r2SCAN predicts that Rh2Al5 (P63/mmc) has a superconducting temperature at other mu star (0.10) of 0.00 K and a superconducting temperature at other mu star (0.16) of 0.00 K.
r2SCAN predicts that PdAl2 (Fm-3m) has a superconducting temperature at other mu star (0.10) of 0.90 K and a superconducting temperature at other mu star (0.16) of 0.14 K.
r2SCAN gives LaPtGa6 (P4/mmm) a superconducting temperature at other mu star (0.10) of 0.85 K and a superconducting temperature at other mu star (0.16) of 0.17 K.